Simulation summary

compound & symmetry & method & remark & net moment per formula unit [μB] \\
\hline
Mg$_2$O$_4$V & C2/m & OFR2 & another spin order may be lower & 1.00 \\
Co$_2$Cs$_5$FeO$_6$ & I$\bar{4}$2d & r2SCAN & another spin order may be lower & 1.01 \\
RhSe$_5$Ta$_2$ & Cmcm & PBE & - & 0.00 \\
I$_6$Sr$_2$Zn & P$\bar{3}$1m & r2SCAN & - & 0.00 \\
CaSiSr & Pnma & r2SCAN & - & 0.00 \\
BLa$_2$N$_3$Zn$_2$ & Pmmn & r2SCAN & - & 0.00 \\
CsCl-type lithium auride & - & vdW-DF-cx & - & 0.00 \\
Al$_4$Cu & I4/m & r2SCAN & - & 0.00 \\
FePb$_3$SeTe$_3$ & R3m & r2SCAN & not the ground state & 4.00 \\
Mn2Pd8Zn & C2/m & r2SCAN & - & 0.00 \\
rhombohedral lanthanum aluminum oxide & - & r2SCAN+rVV10 & - & 0.00 \\
B20 manganese silicide & P2$_1$3 & RPBE & - & 1.0 \\
BaCoO$_8$V$_2$ & P$\bar{3}$ & PBEsol & - & 1.00 \\
GaMn$_3$Se$_8$V & R3m & rMS-RPBEl & doubtful; other calculations of this phase find no net moment & 7.00 \\
Br$_4$Cl$_2$O$_3$Os$_3$ & Immm & optB86b-vdW & - & 0.00 \\
Al$_2$Co$_3$Si$_3$ & P$\bar{1}$ & r2SCAN & - & 1.0 \\
NiMo2O6 & P42/mnm & r2SCAN+U & - & 0.00 \\
Ag$_2$GaLi$_4$ & Pmma & r2SCAN+rVV10 & - & 0.00 \\
CoHfZr & Ima2 & r2SCAN & - & 0.00 \\
Co$_8$Fe$_4$Mn$_3$Zn & Pm$\bar{3}$m & r2SCAN & - & 33.33 \\
Ba$_2$GaNdO$_5$ & P2$_1$ & r2SCAN & 4f moments left out & 0.00 \\
MoO$_3$Tl & Fd$\bar{3}$m & r2SCAN & - & 0.89 \\
Ta2MnPd9 & I4/mmm & PBEsol & not the ground state & 4.96 \\
Ge$_3$Mo$_5$ & P6$_3$/mcm & HSE06 & - & 2.91 \\